Computed values

monoclinic GdErCl₆ [C2] by r2SCAN+rVV10 → local magnetic moment on Gd excluding the Er 4f moments 6.95 μB